Calculated properties

r2SCAN meta-GGA predicts that SnHf4PbN3 [#160] has a total spin moment of 0.00 μB per formula unit.